DFT results

We ran PET-OMAD-S (machine-learned potential) on rhombohedral Ag6BiPS6 (No. 146) and found that its frequency of the lowest Γ-point optical mode (negative values denote imaginary frequencies) is 11.93 1/cm. When a WC-type TeZr(11-20) slab is calculated with r²SCAN, the vacuum work function is 3.65 eV.